Q: What does r2SCAN give for a Pt3In2(10-10) slab in #194 (Pt2In3 termination above 4 Pt)?
A: The average surface stress (fxx + fyy)/2 (positive in tension) is 0.0 N/m.

Task: estimate the revTPSS result for CaB2C2 in #58.
Answer: volume 11.0 Å³/atom

Q: What does r2SCAN give for Fe15Rh in #221?
A: The second-order elastic constant C11 is 228 GPa, the second-order elastic constant C12 is 161 GPa and the second-order elastic constant C44 is 87.2 GPa.

Q: What does HSE06 give for ScPt2Cd in #123?
A: The calculated bandgap is 0.00 eV.

Task: estimate the r²SCAN + SOC result for electrons as charge carriers in Ag2BeSnS4 in #121 (remark: The undoped crystal's own electrons and holes change the coefficient by 10 μV/K or more up to 10¹⁸ per cm³ at 900 K, and the second set's often at heavier doping and lower temperature too. Those values hang on the gap, and on giving electrons and holes the same relaxation time. r2SCAN usually makes a gap too narrow. HSE06 gives these bands a gap of 1.45 eV).
Answer: peak τ-scaled power factor σS²/τ at 300 K 4.9 ×10¹⁰ W/(m K² s), peak τ-scaled power factor σS²/τ at 600 K 15 ×10¹⁰ W/(m K² s) and peak τ-scaled power factor σS²/τ at 900 K 28 ×10¹⁰ W/(m K² s)

Q: What does r2SCAN give for YSc4Cu5 in #123?
A: The number of electrons in occupied 4d states per Y atom is 2.3, the mean energy of the filled yttrium 4d states measured from the Fermi level is -2.02 eV, the number of electrons in occupied 3d states per Sc atom is 1.9, the mean energy of the filled scandium 3d states measured from the Fermi level is -1.90 eV, the number of electrons in occupied 3d states per Cu atom is 9.7 and the mean energy of the filled copper 3d states measured from the Fermi level is -3.34 eV.

Q: What does r²SCAN+rVV10 give for RbBaMnS4 in P21/m?
A: The calculated minimum direct band gap is 0.70 eV.

Q: What does r2SCAN give for Sr3Au2Ga4 in #12?
A: The reflectivity (450 nm) is 49 %, the reflectivity (550 nm) is 60 %, the reflectivity (633 nm) is 65 % and the reflectivity (650 nm) is 66 %.